- CaNi₉Rh₃Ge₂As₅ (Pm, monoclinic): r2SCAN unit cell volume 282.2 Å³, number of atoms in the cell 20
- V₂O₄F (C2/c, monoclinic): r2SCAN unit cell volume (28 atoms) 292.9 Å³, volume per atom 10.46 Å³
- ordered Sn₀.₅Ge₀.₅S (Pm, monoclinic): rVV10 unit cell volume (4 atoms) 94.60 Å³, volume per atom 23.65 Å³
- LaSc7In8F48 (R-3): PBEsol unit cell volume (hexagonal axes) 3185 Å³, number of atoms in the cell 192
- beta-quartz GeO₂ (P6₂22, hexagonal): LDA unit cell volume (9 atoms) 140.5 Å³
- Ti₂WCu (P4/mmm, tetragonal): LDA unit cell volume 57.41 Å³, number of formula units Z 1
- TaNiSi (Pnma, orthorhombic): r2SCAN unit cell volume 158.9 Å³, number of formula units Z 4
- CdFeOTe (Cmmm): PBEsol unit cell volume (Z = 2) 142.3 Å³
- Ca₃GaN (Pm3̄m, cubic): r2SCAN unit cell volume (5 atoms) 114.2 Å³
- FeCoNi (Imm2, orthorhombic): MEAM (force field) unit cell volume (6 atoms) 68.19 Å³
- LiNbTe₂ (P6₃/mmc, hexagonal): HSE06 unit cell volume 179.1 Å³, number of atoms in the cell 8
- WTeO₅ (Pmm2, orthorhombic): r2SCAN unit cell volume 102.3 Å³, number of atoms in the cell 7
- NiRh2Zn3 (P4/mmm): r2SCAN+SOC unit cell volume 76.44 Å³, number of atoms in the cell 6
- Ba₂CaS₃ (P3̄m1, trigonal): PBEsol+D3(BJ) unit cell volume 165.6 Å³, number of atoms in the cell 6
- Fe3NiSb4 (P2/m): r2SCAN unit cell volume 146.0 Å³, number of formula units Z 1
- HgS (P4₂/mnm, tetragonal): Stillinger-Weber (force field) unit cell volume (Z = 4) 216.8 Å³
- NbS2I2 (C2/m): HSE06+D3 unit cell volume (20 atoms) 537.2 Å³
- rutile CrO₂ (P4₂/mnm, tetragonal): PBE+D3 unit cell volume 56.88 Å³, number of formula units Z 2
- PbCdSe₂ (R3̄m, rhombohedral): PET-OMAD-S (machine-learned potential) unit cell volume (hexagonal axes, Z = 3) 302.2 Å³
- ZrNbBi (I4/mmm, tetragonal): HSE06 unit cell volume (12 atoms) 264.9 Å³
- NaZn2GaTe4 (I-42m): r2SCAN+rVV10 unit cell volume 491.2 Å³, number of atoms in the cell 16
- NiPdAg₄ (Pmmm, orthorhombic): r2SCAN unit cell volume (6 atoms) 93.91 Å³
- ReNi₇ (Fm3̄m, cubic): MS-PBEl (remark: doubtful) unit cell volume (32 atoms) 351.1 Å³
- C₅H₁₀PN (P1, triclinic): r2SCAN+D4 unit cell volume 178.2 Å³, number of formula units Z 1, volume per atom 10.48 Å³